HSE predicts that a Cl_O center in wolframite-type magnesium tungstate (No. 13) (4g site at (0.28, 0.39, 0.06)) (remark: further charges may be stable) has a transition level above valence band (+1/0) of 4.00 eV and a transition level below conduction band (+1/0) of 0.85 eV. HSE predicts that N on O's site in CdZn3O4 (Pmn21) (site 2a at 0 0.16 0.58) (remark: further charges may be stable) has a transition level above valence band (0/-1) of 1.36 eV and a transition level below conduction band (0/-1) of 0.63 eV. r²SCAN with HSE06 band edges predicts that a V_S center in orthorhombic ordered Cd0.5Zn0.5S (No. 33) (site 4a: 0.1 0.14 0.61) (remark: further charges may be stable) has a transition level above valence band (+2/0) of 1.39 eV and a transition level below conduction band (+2/0) of 1.30 eV. HSE gives the C_Si-Cl_C associate in 4H-silicon carbide (remark: C_Si–Cl_C can rearrange into a lower defect) a transition level above valence band (+3/+2) of 0.92 eV, a transition level below conduction band (+3/+2) of 2.22 eV, a transition level above valence band (+2/+1) of 2.00 eV, a transition level below conduction band (+2/+1) of 1.14 eV, a transition level above valence band (+1/0) of 2.63 eV and a transition level below conduction band (+1/0) of 0.51 eV. HSE gives a Ru_In center in glassy In40O60 (site-averaged) (remark: this method failed its lab check; a learned potential made the glass) a transition level above valence band (+3/+2) of 0.51 eV, a transition level below conduction band (+3/+2) of 1.61 eV, a transition level above valence band (+2/+1) of 1.58 eV and a transition level below conduction band (+2/+1) of 0.54 eV. DD-RSH-CAM predicts that a H_i center in rhombohedral BiSb3Te6 (No. 166) (remark: further charges may be stable) has a transition level above valence band (+1/-1) of 0.30 eV and a transition level below conduction band (+1/-1) of 0.08 eV. r²SCAN with HSE06 band edges gives Ge vacancy in BaGe2P2 (P42mc) (site 4e at 0.17 0.5 0.62) a transition level above valence band (+2/+1) of 0.26 eV, a transition level below conduction band (+2/+1) of 0.99 eV, a transition level above valence band (+1/0) of 0.35 eV and a transition level below conduction band (+1/0) of 0.90 eV. r²SCAN gives the Ga_Al-Mg_Al associate in corundum (alumina) a transition level above valence band (+1/0) of -0.10 eV and a transition level above valence band (0/-1) of 0.20 eV. HSE predicts that a C_O center in orthorhombic-I zirconia (on the 8c site with fractional coordinates (0.0, 0.02, 0.74)) has a transition level above valence band (+4/+3) of 2.76 eV and a transition level below conduction band (+4/+3) of 2.62 eV. DD-RSH-CAM predicts that a Si_i center in monoclinic Ga4SiO8 (No. 12) has a transition level above valence band (0/-1) of 6.06 eV and a transition level below conduction band (0/-1) of 0.26 eV. r²SCAN with HSE06 band edges predicts that a Cl_O center in orthorhombic magnesium selenate (No. 62) (on the 4c site with fractional coordinates (0.12, 0.25, 0.79)) (remark: further charges may be stable) has a transition level above valence band (+1/-1) of 3.00 eV and a transition level below conduction band (+1/-1) of 2.62 eV. HSE gives a V_S center in monoclinic Ga4SnS7 (No. 7) (site 2a: 0.36 0.42 0.69) (remark: further charges may be stable) a transition level above valence band (+2/0) of 0.90 eV, a transition level below conduction band (+2/0) of 2.34 eV, a transition level above valence band (0/-2) of 2.57 eV and a transition level below conduction band (0/-2) of 0.68 eV. r²SCAN+rVV10 with HSE06 band edges gives a N_Te center in orthorhombic Ag2SnTe2Se (No. 36) a transition level above valence band (0/-1) of 0.08 eV and a transition level below conduction band (0/-1) of 0.45 eV. r²SCAN+rVV10 with HSE06 band edges predicts that a V_Se center in monoclinic BiAsSe3 (No. 11) (atomic position 2e: 0.58, 0.25, 0.37) (remark: further charges may be stable; By its imaginary polar vibration the perfect crystal would distort at 0 K, and these numbers are for the undistorted form) has a transition level above valence band (+2/0) of 0.45 eV and a transition level below conduction band (+2/0) of 0.29 eV. HSE gives the Sr_Hf-V_O associate in ordered Hf0.5Zr0.5O2 (No. 7) (long-range-ordered alloy) (remark: the host may rearrange around Sr_Hf–v_O(+2)) a transition level above valence band (+2/0) of 0.84 eV and a transition level below conduction band (+2/0) of 4.75 eV. r²SCAN gives the Ti_Hf-V_Hf associate in ferroelectric orthorhombic hafnium oxide (remark: Ti_Hf–v_Hf(-4) may not be converged; Ti_Hf–v_Hf(-5) may not be converged; Ti_Hf–v_Hf can rearrange into a lower defect) a transition level above valence band (-4/-5) of 4.16 eV. r²SCAN with HSE06 band edges gives Sb vacancy in ScGeSbO6 (P42nm) a transition level above valence band (-4/-5) of 2.78 eV and a transition level below conduction band (-4/-5) of 1.01 eV. r²SCAN with HSE06 band edges predicts that a Cr_Te center in monoclinic Ge(TeO3)2 (No. 14) has a transition level above valence band (+2/+1) of 1.17 eV, a transition level below conduction band (+2/+1) of 4.21 eV, a transition level above valence band (+1/0) of 2.29 eV, a transition level below conduction band (+1/0) of 3.09 eV, a transition level above valence band (0/-1) of 2.77 eV and a transition level below conduction band (0/-1) of 2.61 eV. HSE predicts that a Mg_La center in tetragonal LaZnPO (No. 129) has a transition level above valence band (0/-1) of 0.02 eV and a transition level below conduction band (0/-1) of 1.42 eV. r²SCAN with HSE06 band edges predicts that a V_Cu center in orthorhombic CuScHfSe4 (No. 74) has a transition level above valence band (0/-1) of 0.01 eV and a transition level below conduction band (0/-1) of 0.58 eV. DD-RSH-CAM gives a Si_Ga center in monoclinic strontium gallate (No. 4) (site 2a: 0.22 0.67 0.72) a transition level above valence band (+1/0) of 6.74 eV and a transition level below conduction band (+1/0) of 0.06 eV. HSE predicts that a V_Cu center in tetragonal Cu2GaBS4 (No. 82) (on the 2c site with fractional coordinates (0, 0.5, 0.25)) has a transition level above valence band (0/-1) of 0.17 eV and a transition level below conduction band (0/-1) of 2.91 eV. DD-RSH-CAM predicts that an O_i center in hexagonal Sr2(NO3)(OH)3 (No. 189) has a transition level above valence band (0/-2) of 5.32 eV and a transition level below conduction band (0/-2) of 2.21 eV. HSE gives the Mg_C-C_i associate in diamond (carbon) a transition level above valence band (-1/-2) of 4.48 eV and a transition level below conduction band (-1/-2) of 0.83 eV. HSE gives a F_Se center in tetragonal Zn3BeSe4 (No. 121) a transition level above valence band (+1/-1) of 2.05 eV and a transition level below conduction band (+1/-1) of 0.93 eV. HSE gives N on As's site next to Se on As's site in zinc-blende GaAs (F-43m) (remark: the host may rearrange around N_As–Se_As(-1)) a transition level above valence band (+1/-1) of 1.34 eV and a transition level below conduction band (+1/-1) of 0.01 eV. HSE gives a N_Te center in tetragonal Mg2CdZn2Te5 (No. 119) (on the 2c site with fractional coordinates (0, 0.5, 0.25)) a transition level above valence band (0/-1) of 0.12 eV and a transition level below conduction band (0/-1) of 2.21 eV. r²SCAN+rVV10 with HSE06 band edges predicts that a V_Si center in monoclinic Nb2SiTe4 (No. 14) (remark: further charges may be stable) has a transition level above valence band (-1/-2) of 0.36 eV and a transition level below conduction band (-1/-2) of 0.01 eV. r²SCAN predicts that Y on La's site in amorphous LaAlO3 (mean over sites) (remark: the same calculation in HSE06 failed its lab check; a learned potential made the glass) has a transition level above valence band (+1/0) of 0.20 eV and a transition level above valence band (0/-1) of 4.02 eV. r²SCAN with HSE06 band edges gives a Sn_Bi center in triclinic Bi3SbO7 (No. 2) (lattice site 2i, frac. coords [0.26, 0.54, 0.37]) a transition level above valence band (+1/-1) of 1.58 eV and a transition level below conduction band (+1/-1) of 1.94 eV. DD-RSH-CAM gives a V_Te center in monoclinic InGa2Te3 (No. 12) (lattice site 4i, frac. coords [0.47, 0, 0.68]) (remark: further charges may be stable) a transition level above valence band (+2/0) of 0.20 eV, a transition level below conduction band (+2/0) of 1.61 eV, a transition level above valence band (0/-1) of 1.30 eV, a transition level below conduction band (0/-1) of 0.50 eV, a transition level above valence band (-1/-2) of 1.44 eV and a transition level below conduction band (-1/-2) of 0.36 eV. r²SCAN with HSE06 band edges predicts that interstitial Ni in Ta2Ni3S8 (Pbam) (remark: further charges may be stable) has a transition level above valence band (+1/0) of 0.87 eV and a transition level below conduction band (+1/0) of 0.22 eV.